Fe14CoCd (space group Cmmm), +1.2% biaxial strain in the (001) plane; DFT (PBEsol); total magnetic moment per atom 2.1 Bohr magnetons per atom
Ba2AmSbO6 (space group R-3); r2SCAN meta-GGA; energy separation between the spin-up and spin-down valence band maxima 2.50 eV; CBM offset between the two spin channels 1.86 eV